Calculated properties

Formula & Space group & Functional & Computed direct gap E_g^dir [eV] & Computed electronic band gap E_g with SOC included [eV] & ρ_calc [g/cm^3] & Energy relative to competing phases [meV/atom] \\
\hline
Tl2Hg4GaCl9 & P-1 & HSEsol & 4.13 & 3.88 & 5.13 & 23 \\